r2SCAN shifted to the HSE06 gap predicts that Cu3 S3 Y1 (space group R-3) has an ordinary refractive index at 589 nm of 3.05 and an index of refraction for c-polarized light (589 nm) of 3.28. r2SCAN shifted to the HSE06 gap gives Li1 Nb1 O3 (space group P21/c) a refractive index at 589 nm in a direction 18° from the a axis of 2.00, a RI at 589 nm (along b) of 2.10 and a n (λ = 589 nm, E at 18° to c) of 2.15. In experiments on Li1 Nb1 O3 (R3c), the refractive index is 2.237 (single crystal, at 1064 nm, in the basal plane). r2SCAN+rVV10 shifted to the HSE06 gap gives Cs1 H2 S2 Tl1 (space group I4/m) an ordinary refractive index at 589 nm of 2.31 and an index of refraction for c-polarized light (589 nm) of 2.27. r2SCAN+U shifted to the HSE06 gap predicts that Al1 O5 Sr2 V1 (space group Ima2) has a n_a(589 nm) of 1.83, a RI at 589 nm (along b) of 1.99 and an index of refraction for c-polarized light (589 nm) of 1.95. r2SCAN shifted to the HSE06 gap predicts that Ba2 H6 O6 Pd1 (space group P21/c) has a refractive index at 589 nm in a direction 10° from the a axis of 1.78, a RI at 589 nm (along b) of 1.81 and a refractive index approximately perpendicular to (001) at a wavelength of 589 nm of 1.84. r2SCAN+rVV10 shifted to the HSE06 gap gives Be2 F8 Sr1 Tl2 (space group C2) a RI (λ = 589 nm, ⊥ ab plane) of 1.68, a n_a(589 nm) of 1.71 and a RI at 589 nm (along b) of 1.72. r2SCAN shifted to the HSE06 gap predicts that Na3Er(PO4)2 (space group C2/m) has a n (λ = 589 nm, E at 19° to c) of 1.60, a RI at 589 nm (along b) of 1.61 and a refractive index at 589 nm in a direction 19° from the a axis of 1.62. r2SCAN+rVV10 shifted to the HSE06 gap predicts that Hg3CdCl8 (space group R-3m) has an ordinary refractive index at 589 nm of 2.06 and an index of refraction for c-polarized light (589 nm) of 2.00. r2SCAN shifted to the HSE06 gap predicts that BaSnSi3O9 (space group P-6c2) has an ordinary refractive index at 589 nm of 1.65 and an index of refraction for c-polarized light (589 nm) of 1.63. Measurements on BaSnSi3O9 (P-6c2) find a refractive index of 1.685 (pabstite, at 589 nm, in the basal plane) and a refractive index of 1.674 (pabstite, at 589 nm, along c). r2SCAN+rVV10 shifted to the HSE06 gap predicts that Cu2 Hg1 Se2 Si1 Te2 (space group C2) has a refractive index approximately perpendicular to (001) at a wavelength of 589 nm of 3.63, a RI at 589 nm (along b) of 3.66 and a refractive index at 589 nm in a direction 4° from the a axis of 3.76. r2SCAN+rVV10 shifted to the HSE06 gap gives Ag1 B1 Se2 (space group P-1) a refractive index at 589 nm in a direction 54° from the a axis of 2.36, a n (λ = 589 nm, E at 20° to c) of 2.47 and a RI at 589 nm (vibration direction 30° from b) of 3.07. r2SCAN shifted to the HSE06 gap gives Cs1 Na2 O4 V1 (space group I-42m) an ordinary refractive index at 589 nm of 1.79 and an index of refraction for c-polarized light (589 nm) of 1.80. r2SCAN shifted to the HSE06 gap + spin-orbit coupling predicts that Bi1 Br8 Cs1 Pb2 (space group P2/m) has a refractive index at 589 nm in a direction 44° from the a axis of 2.39, a RI at 589 nm (along b) of 2.40 and a n (λ = 589 nm, E at 45° to c) of 2.64. r2SCAN+rVV10 shifted to the HSE06 gap gives Ba1 K2 S4 Sn2 (space group C2/m) a refractive index at 589 nm in a direction 29° from the a axis of 2.28, a n (λ = 589 nm, E at 57° to c) of 2.49 and a RI at 589 nm (along b) of 4.78. r2SCAN shifted to the HSE06 gap gives Li3ScRh2O6 (space group C2/m) a n (λ = 589 nm, E at 35° to c) of 2.15, a refractive index at 589 nm in a direction 49° from the a axis of 2.37 and a RI at 589 nm (along b) of 2.42. r2SCAN shifted to the HSE06 gap gives Ho1 O4 Pr1 Rb2 (space group P2/m) a RI (λ = 589 nm, ⊥ ab plane) of 1.82, a RI at 589 nm (along b) of 1.90 and a n_a(589 nm) of 1.91. r2SCAN shifted to the HSE06 gap predicts that O1 Pa1 S2 Tl1 (space group P4/mmm) has an ordinary refractive index at 589 nm of 3.20 and an index of refraction for c-polarized light (589 nm) of 2.61. r2SCAN+rVV10 shifted to the HSE06 gap gives C13H16O3 (space group P21) a refractive index at 589 nm in a direction 40° from the a axis of 1.64, a RI at 589 nm (along b) of 1.70 and a n (λ = 589 nm, E at 33° to c) of 1.76. r2SCAN+rVV10 shifted to the HSE06 gap gives Ca2 Ge1 Te4 (space group Pnma) a n_a(589 nm) of 3.28, a RI at 589 nm (along b) of 2.95 and an index of refraction for c-polarized light (589 nm) of 3.28. r2SCAN+rVV10 shifted to the HSE06 gap gives ordered Cs1.5Rb0.5CdBr4 (space group P-3m1) an ordinary refractive index at 589 nm of 1.70 and an index of refraction for c-polarized light (589 nm) of 1.76. r2SCAN shifted to the HSE06 gap gives Ba2 C6 Ca1 N6 O6 (space group R-3) an ordinary refractive index at 589 nm of 1.96 and an index of refraction for c-polarized light (589 nm) of 1.62. r2SCAN+rVV10 shifted to the HSE06 gap predicts that As1 Cl6 K2 Na1 (space group R-3) has an ordinary refractive index at 589 nm of 1.94 and an index of refraction for c-polarized light (589 nm) of 1.93. r2SCAN shifted to the HSE06 gap predicts that O6 Pb1 Ru2 (space group P-31m) has an ordinary refractive index at 589 nm of 4.99 and an index of refraction for c-polarized light (589 nm) of 3.60. r2SCAN+rVV10 shifted to the HSE06 gap predicts that Br5 In1 Li4 (space group P3m1) has an ordinary refractive index at 589 nm of 1.93 and an index of refraction for c-polarized light (589 nm) of 1.91. r2SCAN+rVV10 shifted to the HSE06 gap gives TlAlS2 (space group C2/c) a n_a(589 nm) of 2.54, a RI at 589 nm (along b) of 2.54 and a RI (λ = 589 nm, ⊥ ab plane) of 2.60. r2SCAN+rVV10 shifted to the HSE06 gap gives Ba2ZnHfTe5 (space group Cmc21) a n_a(589 nm) of 3.56, a RI at 589 nm (along b) of 3.59 and an index of refraction for c-polarized light (589 nm) of 3.26. r2SCAN shifted to the HSE06 gap predicts that Ce1 Cl2 N2 Sr2 (space group I4/mmm) has an ordinary refractive index at 589 nm of 2.41 and an index of refraction for c-polarized light (589 nm) of 1.99. r2SCAN shifted to the HSE06 gap predicts that CsRb2Au3 (space group P4/mmm) has an ordinary refractive index at 589 nm of 3.14 and an index of refraction for c-polarized light (589 nm) of 3.27. r2SCAN+rVV10 shifted to the HSE06 gap gives B2 S3 (space group P21/c) a refractive index at 589 nm in a direction 25° from the a axis of 1.84, a n (λ = 589 nm, E at 17° to c) of 2.43 and a RI at 589 nm (along b) of 2.58. r2SCAN+rVV10 shifted to the HSE06 gap gives La1 Rb1 Se3 Zn1 (space group Cmcm) a n_a(589 nm) of 2.46, a RI at 589 nm (along b) of 2.31 and an index of refraction for c-polarized light (589 nm) of 2.47. r2SCAN shifted to the HSE06 gap predicts that RbBi(SCN)4 (space group P21212) has a n_a(589 nm) of 1.97, a RI at 589 nm (along b) of 2.37 and an index of refraction for c-polarized light (589 nm) of 2.23. r2SCAN shifted to the HSE06 gap predicts that Ba1 F6 K1 La1 (space group P-6) has an ordinary refractive index at 589 nm of 1.53 and an index of refraction for c-polarized light (589 nm) of 1.54.